DFT results

crystal & symmetry & case & method & remark & result \\
\hline
CoPaF6 & R-3 & - & r2SCAN+U & - & magnetic moment per atom 0.5 μB/atom \\
copper gallium diselenide (110) (I-42d) on InGaP2 (100) (P-4m2) [zincblende (110)] & - & - & r2SCAN+rVV10 with dielectric-dependent hybrid r2SCAN band edges & not checked against measurements & barrier height for holes going from CuGaSe2 to InGaP2 0.23 eV; barrier height for electrons going from InGaP2 to CuGaSe2 -0.35 eV \\
BaEu2PtO5 & P-4b2 & at 300 K & r2SCAN meta-GGA & - & lattice thermal conductivity κL 2.1 W m-1 K-1; κL (isotopically pure) 2.1 W m-1 K-1; κ_lat (grain size 100 nm) 1.9 W m-1 K-1; thermal diffusivity due to phonons 0.88 mm²/s; CV 2.43 MJ/(m³ K); heat-capacity-weighted anharmonic phonon linewidth as a percentage of frequency 3.8 \\
tetragonal TaNbW4Mo10 & P4/mmm & - & DFT (PBEsol) & - & isotropic aggregate VP 5.985 km/s; polycrystalline shear wave velocity 3.248 km/s; ΘD (elastic) 431.6 K \\
monoclinic CaV2O6 (calcium metavanadate) & C2/c & - & r2SCAN meta-GGA & - & constant-volume specific heat capacity at 298 K 0.687 J/g·K \\
CaC2-type yttrium dicarbide & - & +2% biaxial (001) strain at constant perpendicular cell length & PET-OMat-S (machine-learned potential) & without LO-TO splitting & ω_max(Γ) 1640 1/cm \\
CsLiOsCl6 & P312 & - & r2SCAN+rVV10 & - & position of the highest-frequency peak in the lithium NQR spectrum 0.009 MHz; Vzz at the Cl nucleus 17.6 ×10²¹ V/m²; η of the EFG at Cl 0.21; Cl quadrupolar coupling constant CQ (absolute value) 34.7 MHz; position of the highest-frequency peak in the chlorine NQR spectrum 17.5 MHz \\
tetragonal Co3Al2Si (001) & P4/mmm & terminated by a half-occupied layer of Si, with Co beneath & r2SCAN meta-GGA & - & work function Φ 4.7 eV \\
monoclinic LaMnN3 & C2/m & - & r2SCAN meta-GGA & - & electron effective mass along a direction 15° from the reciprocal axis c* 0.71 mₑ; conduction-band effective mass at 15° from the a axis 1.4 mₑ; b-axis electron effective mass 1.6 mₑ \\
tetragonal ScIr2Si2 & P4/nmm & - & r2SCAN meta-GGA & - & Im ε_inter at ħω = 3 eV 15; Im ε_inter at ħω = 5 eV 8.4 \\
tetragonal AgZnVO4 & I-4 & negative charge carriers (e⁻) & HSE06+SOC & - & Seebeck coefficient S at T = 900 K and doping concentration 1e+18 cm⁻³ -717 uV/K; Seebeck coefficient S at T = 900 K and doping concentration 1e+19 cm⁻³ -519 uV/K; Seebeck coefficient S at T = 900 K and doping concentration 1e+20 cm⁻³ -324 uV/K; Seebeck coefficient S at T = 900 K and doping concentration 1e+21 cm⁻³ -150 uV/K \\
monoclinic Rb3AcSb2Se6 & C2/m & - & r2SCAN+rVV10 & - & convex hull distance ΔE_hull 38 meV/atom; cohesive energy (E_coh) 3.55 eV atom⁻¹; D_calc 5.15 g/cc; energy of formation including the spin-orbit interaction -1.200 eV atom⁻¹ \\
tetragonal HfTiO4 (hafnium titanate) & I-4m2 & (101) surface, O-terminated, with Ti beneath, from the bulk band edges & HSE06 hybrid DFT & - & surface EA 5.0 eV \\
triclinic Au5Sn & P-1 & - & r2SCAN meta-GGA & - & R at λ = 450 nm 58 %; R at λ = 550 nm 74 %; R at λ = 633 nm 78 %; R at λ = 650 nm 79 % \\
tetragonal MgSc2Se4 (magnesium scandium selenide) & I-42m & - & DFT (PBEsol) & - & formation enthalpy -1.3 eV atom⁻¹ \\
tetragonal Ba3Zr2O7 & I4/mmm & - & HSE06 hybrid DFT & - & theoretical Eg 4.7 eV \\